| formula | space group | functional | r2SCAN band gap with spin-orbit coupling [eV] |
|---|---|---|---|
| ZrTl$_{2}$Br$_{2}$Cl$_{4}$ | #12 | r²SCAN + spin-orbit coupling | 3.24 |
| NaH2As3O9 | P-1 | r²SCAN + spin-orbit coupling | 3.80 |
| PdLi$_{8}$O$_{6}$ | #148 | r²SCAN + spin-orbit coupling | 2.14 |
| MgKAsSe$_{3}$ | #11 | r²SCAN + spin-orbit coupling | 1.24 |